Computed values

Crystal & Symmetry & Theory & Result \\
\hline
GdNiAl & P-62m & r2SCAN meta-GGA & unit cell volume 164.6 Å³; number of formula units Z 3 \\
Ti15MoS32 & R-3m & r2SCAN meta-GGA & unit-cell volume (hexagonal axes, 144 atoms) 2835 Å³ \\
Y2TiPt4Si3 & P-4m2 & r2SCAN meta-GGA & unit cell volume 175.9 Å³; number of formula units Z 1 \\
K3NaTeSeO6 & P3 & r²SCAN+D3(BJ) & unit cell volume (12 atoms) 206.6 Å³ \\